DFT results

Ni3Ti2 (C2/m, monoclinic) by PET-OMat-S (machine-learned potential) -> unit cell volume (10 atoms) 127.9 Å³
Rh2CsAs2 (I4/mmm, tetragonal) by r2SCAN -> cell volume (Z = 2) 240.1 Å³
Pb2MnSn2O8 (P21/m) by PBE+U -> conventional cell volume (Z = 2) 405.9 Å³, volume per atom 15.61 Å³
PbSn3Te4 (Pm-3m, cubic) by MACE-MPA-0 (machine-learned potential) -> unit cell volume (Z = 1) 267.6 Å³
Mn3Pt (Pm-3m, cubic) by PET-OMat-S (machine-learned potential) (remark: not the ground state) -> cell volume V 52.38 Å³, number of formula units Z 1
C16H4F8S4 (P21/c, monoclinic) by r2SCAN+rVV10 -> volume of the unit cell (Z = 2) 781.4 Å³, volume per atom 12.21 Å³
ZnFe6 (C2/m, monoclinic) by r2SCAN -> unit-cell volume 336.8 Å³, number of atoms in the cell 28
AlRu2Mo (Fm-3m, cubic) by PBE -> volume of the unit cell (16 atoms) 228.8 Å³, volume per atom 14.30 Å³